With r2SCAN+U, we obtain for AlCrGa₂O₆ in #146 (at 300 K) a median mean free path (MFP) of heat-conducting phonons of 80 nm, a median velocity of the phonons responsible for heat conduction of 4.6 km/s and a thermal-conductivity-weighted median phonon lifetime of 15 ps. Calculations on Al₂TiO₅ (dialuminium titanium pentaoxide) in #36 with r²SCAN yield an E_hull of 34 meV per atom, a cohesion energy of 6.54 eV/atom and a ρ of 3.70 g/cm³. When Al2TiO5 (phase not stated) is measured, the density is 3.67 g/cm³ (298 K, orthorhombic). With r2SCAN+rVV10, we obtain for FK₃Te in #221 an enthalpy of formation of -1.97 eV/atom. With r²SCAN, we obtain for Ba4SnGe in C2/c a plasma energy ħω_p of 1.70 eV, a root-mean-square Fermi velocity of 3.91 ×10⁵ m/s, a product of electrical resistivity ρ and carrier mean free path λ of 77.8 ×10⁻¹⁶ Ω m², a minimum plasma energy ħω_p of 0.75 eV, a maximum plasma frequency of 2.64 eV and a ρλ product along the best axis of 38.7 ×10⁻¹⁶ Ω m². With r2SCAN with HSE06 band edges, we obtain for Al on Ti's site in Ti3W(PO4)6 in R3 (site 3a at 0 0 0) (remark: further charges may be stable) a full width at half maximum of the emission band at 300 K for electron capture at charge 0 of 0.79 eV. Calculations on a Pd₂Te(010) slab in #62 with r²SCAN yield a surface formation energy of 0.34 J m-2. Calculations on AsLa₂S in #123 with AM05 yield a V/N of 26.9 Å^3/atom. Calculations on NVZr in #129 (no spin) with r²SCAN yield a ρ of 6.78 g/cm³, a cohesion energy of 6.41 eV/atom and a total DOS at the Fermi energy of 0.35 per eV per atom. Calculations on the H–vacancy complex (Hᵢ–Vac_Si) in hafnon (hafnium(IV) silicate) with PBE0 (remark: the host may rearrange around v_Si–H_i(0); v_Si can rearrange into a lower defect) yield a binding energy (positive means attraction) for Vac_Si′ + Hᵢ• ⇌ (Vac_Si-Hᵢ)× of 2.77 eV. Calculations on the La–La complex (La_Hf–La_Hf) in monoclinic hafnium(IV) oxide in #14 with HSE06 yield a binding energy (positive means attraction) for La_Hf′ + La_Hf′ ⇌ (La_Hf-La_Hf)′′ of -0.07 eV. Calculations on Ca₂GaGe₃Zn₄ in #115 with r²SCAN yield an absorption cross section per unit volume of a small sphere in water from 400 to 700 nm of 10 μm²/μm³ and an absorption cross section per unit volume of a small sphere in water from 700 to 1350 nm of 6.9 μm²/μm³. With r²SCAN, we obtain for Mo₂O₈RhTl in #164 a magnitude of the Mo quadrupole coupling constant of 0.490 MHz and a highest pure quadrupole resonance frequency of molybdenum of 0.147 MHz. Calculations on a film of monoclinic hafnium trisulfide (001) on rhombohedral alumina(01-12) with r2SCAN+rVV10 with HSE06 band edges yield a VBO (HfS₃ − Al₂O₃) of 1.25 eV and a CBO (HfS₃ − Al₂O₃) of -5.01 eV. With r²SCAN, we obtain for Pd₂RhSn₂ in #36 an absorption cross section per unit volume of a small sphere in water from 400 to 700 nm of 17 μm²/μm³ and an absorption cross section per unit volume of a small sphere in water from 700 to 1350 nm of 5.6 μm²/μm³. With HSEsol, we obtain for Ge₂Si₄TaTi₂ in #21 a V/N of 14.3 Å^3/atom. With r²SCAN, we obtain for Ca2Pd3AuSi4 in P-4m2 an imaginary part of the interband dielectric function at 3 eV of 8.0 and an imaginary part of the interband dielectric function at 5 eV of 6.5. Calculations on Ge₂La₂Mg in #127 with r²SCAN yield an unscreened Drude plasma energy of 2.27 eV, a minimum Drude plasma frequency over polarization directions of 2.13 eV, a position of the lowest plasmon resonance of 13.45 eV, an opaque-surface solar absorptance α_sol of 52 %, a luminous transmittance of a 10 nm thick film of 21 % and a width of the hyperbolic frequency range of 0.00 eV. With r²SCAN, we obtain for Ag₂InSr in #216 a lowest q = 0 optical phonon frequency ν_opt (minus sign if imaginary) of 56.59 cm-1. With r2SCAN + SOC, we obtain for hole-type charge carriers in monoclinic MoO₆Y₂ a S (600 K, doping 1e+18 cm⁻³) of 687 uV/K, a S (600 K, doping 1e+19 cm⁻³) of 489 uV/K, a S (600 K, doping 1e+20 cm⁻³) of 288 uV/K and a S (600 K, doping 1e+21 cm⁻³) of 76 uV/K. With r²SCAN, we obtain for the (001) surface of K4(H6TeO6)(P4O12)·2H2O in C2/c (ending in 2 H over HO2 (out of KH2O3), O and Te, from the bulk band edges) a surface electron affinity χ of 2.16 eV. Calculations on Fe₃MnS₄ in #215 with r²SCAN yield an electron effective mass m* of 4.00 m_0. With MS2, we obtain for Hg3PbS2Se2 in Cmm2 a V/N of 27.9 Å^3/atom. Calculations on Cu₂O₅Pt in #15 with r²SCAN yield a net magnetization of 0.00 μB/atom. Calculations on BaGeSi in #187 with r²SCAN yield a density of electronic states g(E) within roughly 0.2 eV on either side of the Fermi level of 0.556 states/eV per atom, a ħω_p (directional average) of 4.471 eV, an in-plane Drude plasma frequency of 5.119 eV, a Drude ħω_p (c-axis component) of 2.750 eV, a (ρλ)_avg over directions of 15.98 10⁻¹⁶ Ω m² and an in-plane ρ_0 × λ (⊥ c) of 12.49 10⁻¹⁶ Ω m².